formula & space group & functional & result \\
\hline
Ru$_3$ZrHfN$_5$ & Imm2 & PBE & conventional cell volume (20 atoms) 217.7 Å³ \\
Cu$_3$Si$_3$B$_2$ & P$\bar{1}$ & r2SCAN & conventional cell volume (48 atoms) 612.0 Å³; volume per atom 12.75 Å³ \\
InCu & P3m1 & PBE & conventional cell volume (4 atoms) 75.98 Å³; volume per atom 19.00 Å³ \\
monoclinic gallium sesquisulfide & - & LDA & conventional cell volume (Z = 4) 412.6 Å³; volume per atom 20.63 Å³ \\